First-principles data

Compound	Space group	Functional	Remark	Result
Zr3S5Te	P3m1	r2SCAN+D3(BJ)	-	cell volume 215.9 Å³; number of formula units Z 1
Mo3Rh5	Amm2	HSE12	-	cell volume 222.6 Å³; number of formula units Z 2; volume per atom 13.91 Å³
TiSi5C6	P3m1	PET-OMat-S (machine-learned potential)	-	cell volume (12 atoms) 131.5 Å³
CaMg2P2	P63/mmc	r²SCAN	-	cell volume 217.5 Å³; number of atoms in the cell 10
MoPt6Cu	P4/mmm	r²SCAN	-	cell volume 118.4 Å³; number of formula units Z 1
HfNi2Zn	P4/mmm	HSEsol	-	cell volume (4 atoms) 54.31 Å³; volume per atom 13.58 Å³
Tl3SbS3	R3m	r2SCAN+rVV10	-	cell volume (hexagonal axes, 21 atoms) 589.5 Å³
Ti3Pd2PtGe2Si	Amm2	PET-OMat-S (machine-learned potential)	-	cell volume (Z = 2) 279.6 Å³
Pt2InBi	P-6m2	r²SCAN	-	cell volume (Z = 1) 86.20 Å³
trinickel boride (Ni3B)	Pnma	GGA-PBEsol	-	cell volume 145.4 Å³; number of atoms in the cell 16
B20 nickel monosilicide	-	PET-MAD-S 1.6 (machine-learned potential)	-	cell volume (Z = 4) 89.33 Å³
MgIrRhAl	F-43m	PET-OMat-S (machine-learned potential)	-	cell volume (16 atoms) 227.3 Å³
Li5NCl2	R-3m	PET-MAD-S 1.6 (machine-learned potential)	-	cell volume (hexagonal axes) 326.5 Å³; number of formula units Z 3
Na4Ti3OsO12	Pc	r²SCAN	-	cell volume 438.0 Å³; number of formula units Z 2
AlCu7	P2/m	GFN1-xTB (tight binding)	doubtful: it relaxed to a cell whose proportions differ from the given one's by over 8%	cell volume 117.1 Å³; number of formula units Z 1
Ba2SO	Cc	SevenNet-l3i5 (machine-learned potential)	-	cell volume (Z = 8) 953.3 Å³
Hg4SSe3	P3m1	PET-OMAD-S (machine-learned potential)	-	cell volume 223.4 Å³; number of formula units Z 1; volume per atom 27.92 Å³
ScPtGe2As5	P1	r2SCAN+rVV10	-	cell volume (Z = 8) 1564 Å³
TlBiSSe	P4/mmm	SevenNet-l3i5 (machine-learned potential)	-	cell volume 110.4 Å³; number of formula units Z 1; volume per atom 27.60 Å³
SnGeTe2	Cm	GGA-PBEsol	-	cell volume 226.9 Å³; number of formula units Z 2
LaOs2	P63/mmc	revTPSS	-	cell volume 225.0 Å³; number of atoms in the cell 12
Al6Sb2PAs3	P31m	GGA-PBEsol	-	cell volume 293.0 Å³; number of atoms in the cell 12
In3Al3NSb5	Pm	PET-OMAD-S (machine-learned potential)	-	cell volume (Z = 1) 327.8 Å³
Co6ZrPtGe5	P-6m2	GGA-PBEsol	-	cell volume 168.4 Å³; number of atoms in the cell 13
pyrite-type GeN2	Pa-3	N12	-	cell volume 100.6 Å³; number of formula units Z 4
GePbCSn	P-4m2	GGA-PBE	-	cell volume (Z = 2) 193.7 Å³
Pb4HgTe5	C2/m	MACE-MPA-0 (machine-learned potential)	-	cell volume 684.7 Å³; number of atoms in the cell 20
Nb6GaSn	Pm-3	r²SCAN	-	cell volume 143.6 Å³; number of atoms in the cell 8
InVO3	Pnma	r2SCAN+U	-	cell volume 217.2 Å³; number of formula units Z 4
Rb2BaSnI6	R3	GGA-PBEsol	-	cell volume (hexagonal axes) 1469 Å³; number of atoms in the cell 30
MgS	F-43m	r2SCANh	-	cell volume 181.1 Å³; number of atoms in the cell 8
Na2PtH6	Fm-3m	GGA-PBEsol	-	cell volume 376.3 Å³; number of atoms in the cell 36